{"formula": "GaAl5", "sg": "P-6m2", "xc": "r2SCAN meta-GGA", "cell volume [Å³]": 97.41, "number of atoms in the cell": 6}
{"formula": "hexagonal MoSiC₂", "sg": "P6₃mc", "xc": "SCAN", "cell volume [Å³]": 92.57, "number of atoms in the cell": 8}